First-principles data

At the DFT-r2SCAN level, GeTe2F12 (Pnnm, No. 58) shows a ΔE_hull of 0.0 meV atom⁻¹, a cohesion energy of 3.64 eV/atom, a ρ of 3.77 g/cm3 and a SOC-corrected formation energy of -2.362 eV/atom.